La8Co3Rh2 [C2/m] by r²SCAN → plasma frequency 2.41 eV, rms Fermi velocity 3.15 ×10⁵ m/s, resistivity times mean free path 28.6 ×10⁻¹⁶ Ω m², lowest plasma frequency 2.30 eV, highest plasma frequency 2.55 eV, resistivity times mean free path along best axis 26.0 ×10⁻¹⁶ Ω m²
YHfGe [I4/mmm] by r²SCAN → plasma frequency 3.35 eV, rms Fermi velocity 3.92 ×10⁵ m/s, resistivity times mean free path 18.4 ×10⁻¹⁶ Ω m², lowest plasma frequency 2.62 eV, highest plasma frequency 3.66 eV, resistivity times mean free path along best axis 15.5 ×10⁻¹⁶ Ω m²
Zr4MnCu3 [P4/mmm] by r²SCAN → plasma frequency 4.02 eV, rms Fermi velocity 4.29 ×10⁵ m/s, resistivity times mean free path 14.2 ×10⁻¹⁶ Ω m², lowest plasma frequency 3.08 eV, highest plasma frequency 4.41 eV, resistivity times mean free path along best axis 11.6 ×10⁻¹⁶ Ω m²
CrAl2 [Cmcm] by r²SCAN → plasma frequency 3.71 eV, rms Fermi velocity 5.20 ×10⁵ m/s, resistivity times mean free path 19.3 ×10⁻¹⁶ Ω m², lowest plasma frequency 0.90 eV, highest plasma frequency 4.61 eV, resistivity times mean free path along best axis 12.4 ×10⁻¹⁶ Ω m²
PdPt6Sb [P4/mmm] by r²SCAN → plasma frequency 4.25 eV, rms Fermi velocity 3.08 ×10⁵ m/s, resistivity times mean free path 9.23 ×10⁻¹⁶ Ω m², lowest plasma frequency 4.11 eV, highest plasma frequency 4.31 eV, resistivity times mean free path along best axis 9.13 ×10⁻¹⁶ Ω m²
Sr2IrAu3Ga4 [P-4m2] by r²SCAN → plasma frequency 4.03 eV, rms Fermi velocity 5.27 ×10⁵ m/s, resistivity times mean free path 17.3 ×10⁻¹⁶ Ω m², lowest plasma frequency 1.36 eV, highest plasma frequency 4.84 eV, resistivity times mean free path along best axis 12.1 ×10⁻¹⁶ Ω m²
AgZnGa [C2/m] by r²SCAN → plasma frequency 7.17 eV, rms Fermi velocity 10.8 ×10⁵ m/s, resistivity times mean free path 10.8 ×10⁻¹⁶ Ω m², lowest plasma frequency 6.77 eV, highest plasma frequency 7.58 eV, resistivity times mean free path along best axis 9.92 ×10⁻¹⁶ Ω m²
Mg2Pd3Au [Cmmm] by r²SCAN → plasma frequency 6.00 eV, rms Fermi velocity 9.49 ×10⁵ m/s, resistivity times mean free path 13.4 ×10⁻¹⁶ Ω m², lowest plasma frequency 5.29 eV, highest plasma frequency 6.90 eV, resistivity times mean free path along best axis 10.7 ×10⁻¹⁶ Ω m²